1. CoPt (C2/m): r²SCAN cell volume V (8 atoms) 106.3 Å³, volume per atom 13.29 Å³
2. HgSe (R3m): r2SCAN+rVV10 cell volume V (hexagonal axes) 526.9 Å³, number of atoms in the cell 18